Computed values

Crystal	Space group	Theory	Result
AuScO2	P4mm	PBE+D3(BJ)	unit cell volume (Z = 1) 54.77 Å³
Lu3Cu3Ga8	Immm	r2SCAN meta-GGA	unit cell volume 466.5 Å³; number of atoms in the cell 28
Mg3CdSTe3	R3m	GGA-PBEsol	unit cell volume (hexagonal axes) 733.8 Å³; number of formula units Z 3
BiSbV2O8	P2	r2SCAN meta-GGA	unit cell volume 192.7 Å³; number of atoms in the cell 12
Hf2FeCoNi5	P-1	GGA-PBEsol	unit cell volume 110.9 Å³; number of formula units Z 1
MgGeAsP	I212121	GGA-PBEsol	unit cell volume (Z = 4) 372.5 Å³
ScTi5Co6	Immm	r2SCAN meta-GGA	unit cell volume (24 atoms) 328.8 Å³
Ni2Cu5Ga	Pbam	r2SCAN meta-GGA	unit cell volume 182.4 Å³; number of formula units Z 2
Ti5N2	C2/c	GGA-PBEsol	unit cell volume (Z = 4) 359.2 Å³
Ti2V	P-6m2	SevenNet-0 (machine-learned potential)	unit cell volume (3 atoms) 47.55 Å³; volume per atom 15.85 Å³
IrNiCu	I4mm	SevenNet-0 (machine-learned potential)	unit cell volume (Z = 2) 74.14 Å³; volume per atom 12.36 Å³
Th3Si2	P4/mbm	SevenNet-l3i5 (machine-learned potential)	unit cell volume 256.3 Å³; number of formula units Z 2
Zn4Mn3Fe4O16	Cm	r²SCAN+U	unit cell volume 574.6 Å³; number of atoms in the cell 54
RuIrCuNi	P4mm	SevenNet-l3i5 (machine-learned potential)	unit cell volume 51.86 Å³; number of formula units Z 1
GeSiO4	P2	GGA-PBEsol	unit cell volume 237.0 Å³; number of formula units Z 3
Cu3Ag4AuAl	Cm	GGA-PBEsol	unit cell volume (18 atoms) 265.8 Å³
cerium monosulfide	Fm-3m	GGA-PBEsol	unit cell volume 175.8 Å³; number of atoms in the cell 8; volume per atom 21.97 Å³
Ti2Pt3	Cmcm	PET-OMat-S (machine-learned potential)	unit cell volume (Z = 4) 317.2 Å³; volume per atom 15.86 Å³
TiW2O7	P-1	r²SCAN+U+rVV10	unit cell volume (40 atoms) 449.6 Å³
FePt3Ni2	P-1	GGA-PBEsol	unit cell volume 157.7 Å³; number of formula units Z 2
Re2S2SeTe	P3m1	PBE+D3(BJ)	unit cell volume 114.1 Å³; number of atoms in the cell 6; volume per atom 19.02 Å³
CdHgS2	I-42d	HISS	unit cell volume 403.7 Å³; number of formula units Z 4
Ba8SrPd4	C2/m	r2SCAN meta-GGA	unit cell volume (26 atoms) 1215 Å³
TaNbCr4	I-4m2	GGA-PBEsol	unit cell volume (12 atoms) 161.5 Å³